Formula	Space group	Method	Binding energy of a hydrogen-like donor [meV]	Orbital radius of a hydrogen-like donor [Å]	Static permittivity that screens a point charge
MgZnSn2As4	#82	r2SCAN+rVV10	3.9	133.0	13.8